First-principles data

SrAu₂Sn₂ (#129) / r2SCAN / K 68 GPa
BiGaWO₆ (#163) / r2SCAN / K 145 GPa